Q: What does HSE06 give for HfSr2GeO6 (001) (P4/mmm) (SrO-terminated, with GeO2 beneath, from the bulk band edges)?
A: The surface ionization energy is 4.72 eV.

Q: What does r2SCAN+rVV10 give for Ba2GeSe2S2 (001) (P21/m) (Ba-terminated, with S beneath, from the bulk band edges)?
A: The surface ionization energy is 4.38 eV.

Q: What does TASK give for PdRb2H2 (001) (I4/mmm) (12.7-Å-thick slab)?
A: The surface ionization energy is 1.21 eV.

Task: estimate the HSEsol result for a neutral Te vacancy (site 5 of 5) in a sheet of Ga4In2Te5Se (cell size N_atoms = 36).
Answer: ionization energy 5.58 eV

Q: What does HSE06 give for IrNbS4 (013) (Pmn21) (S-terminated, with S (out of IrS2), half a layer of S, Nb (out of Nb2S), S, IrS, NbS and S beneath, from the bulk band edges)?
A: The surface ionization energy is 6.34 eV.

Task: estimate the HSE06 result for the (010) surface of open-framework Si (Si24) (Cmcm) (ending in Si over Si and Si, from the bulk band edges).
Answer: surface ionization energy 5.10 eV
In the lab, Si (Fd-3m) shows a surface ionisation energy of 5.15 eV (photoelectric threshold).

Q: What does HSE06 give for KAuS2O8 (110) (C2/c) (K-terminated, with 2 O beneath, from the bulk band edges)?
A: The surface ionization energy is 7.30 eV.

Task: estimate the r²SCAN result for beta-VTeO4 (100).
Answer: surface ionization energy 5.95 eV

Task: estimate the r²SCAN result for Al2ZnGeN4 (110) (I-42m) (N-terminated, with 2 Al beneath, from the bulk band edges).
Answer: surface ionization energy 6.26 eV

Q: What does r²SCAN give for ordered Ga0.5Al0.5F3 (10-14) (R-3) (terminated by 2 F, with GaAlF2 beneath, from the bulk band edges)?
A: The surface ionization energy is 12.69 eV.

Task: estimate the HSE06 result for the (001) surface plane of usovite (Al2MgCaBa2F14) (F-terminated, with Mg beneath, from the bulk band edges).
Answer: surface ionization energy 10.13 eV

Task: estimate the HSE06 result for the (101) surface of ZrSnS3 (Pnma) (ending in Sn over S and S, from the bulk band edges).
Answer: surface ionization energy 5.29 eV

Task: estimate the r2SCAN+D3(BJ) result for a two-dimensional crystal of WSTe (R3m) (thickness of 4 layers) (remark: doubtful).
Answer: surface ionization energy 3.52 eV

Task: estimate the HSE06 result for half-Heusler PtScSb (311) (F-43m) (terminated by half a layer of Sc, with Pt beneath, from the bulk band edges).
Answer: surface ionization energy 3.69 eV

Task: estimate the r2SCAN+rVV10 result for cadmium(II) telluride (010) (Pnma).
Answer: surface ionization energy 5.57 eV
As measured, CdTe (phase not stated) has a surface ionisation energy of 5.78 eV (photothreshold).

Task: estimate the r2SCAN+rVV10 result for a neutral Br vacancy (next to 1 Ca and 2 Pb) in a sheet of Pb2CaBr6 (cell size N_atoms = 27) (remark: doubtful).
Answer: ionization energy 5.14 eV